Ag4BrCl3 in P-43m | GFN1-xTB (tight binding) | volume: 28.7 Å³/atom